Simulation summary

Crystal & Symmetry & Theory & Volume per atom [Å^3/atom] \\
\hline
BaAs$_2$F$_8$ & C2/m, #12 & rev-vdW-DF2 & 15 \\
Sr2Ni12Ge7 & P-6 & r2SCAN meta-GGA & 14 \\